Task: estimate the r2SCAN, for the best-conducting or the mean polarisation result for MgNY₃ (Pm3̄m, cubic) (remark: above a zero of ε1 at 0.37 eV that is too damped to count).
Answer: energy of the lowest plasmon for the best-conducting or the mean polarisation 7.55 eV

Task: estimate the r2SCAN, for the best-conducting or the mean polarisation result for Cu₂Sb₂Sr (P4/nmm, tetragonal) (remark: above a zero of ε1 at 1.78 eV that is too damped to count).
Answer: energy of the lowest plasmon for the best-conducting or the mean polarisation 13.47 eV

Q: What does r2SCAN, for the best-conducting or the mean polarisation give for Ga₄Mg₂Zn (I4/mmm, tetragonal)?
A: The energy of the lowest plasmon for the best-conducting or the mean polarisation is 13.53 eV.